Formula, Symmetry, Functional, Result
WC (tungsten carbide), P6_3/mmc, HSE06, cell volume V 41.44 Å³; number of atoms in the cell 4
aluminum indium oxide AlIn3O4, Amm2, PBEsol+D3(BJ)-ATM, cell volume V (16 atoms) 262.8 Å³; volume per atom 16.43 Å³
Cs2K2NiO4, Pmmn, r2SCAN, cell volume V 394.6 Å³; number of formula units Z 2; volume per atom 21.92 Å³
intermetallic Pd4Cu5, I4/mmm, r2SCAN, cell volume V 236.3 Å³; number of formula units Z 2
intermetallic Sc2Ti2Ir3, R-3m, PET-MAD-S 1.6 (machine-learned potential), cell volume V (hexagonal axes) 367.8 Å³; number of formula units Z 3; volume per atom 17.51 Å³
Ga6AlAs6Sb, R3m, r2SCAN, cell volume V (hexagonal axes) 991.6 Å³; number of atoms in the cell 42
ScAl3F12, R-3c, r2SCAN, "cell volume V (hexagonal axes, Z = 6) 1129 Å³"
tantalum tungsten vanadium carbide Ta3WVC5, Imm2, PET-MAD-S 1.6 (machine-learned potential), cell volume V 211.4 Å³; number of atoms in the cell 20